Simulation summary

When tetragonal CsRb$_{3}$Pd$_{2}$H$_{8}$ in P$\bar{4}$ is calculated with DFT (r2SCAN), the cell volume is 307.4 Å³ and the number of formula units Z is 1.
When orthorhombic KGaSnSe$_{4}$ in I222 is calculated with DFT (PBEsol), the cell volume is 425.9 Å³ and the number of formula units Z is 2.
When monoclinic PdPb$_{2}$Sn$_{2}$ in P2/c is calculated with PET-MAD-S 1.6 (machine-learned potential), the cell volume (10 atoms) is 262.0 Å³ and the volume per atom is 26.20 Å³.
We ran DFT-LDA on monoclinic Cd$_{2}$SnSe$_{2}$Te in C2/m and found that its cell volume (Z = 2) is 296.0 Å³ and its volume per atom is 24.66 Å³.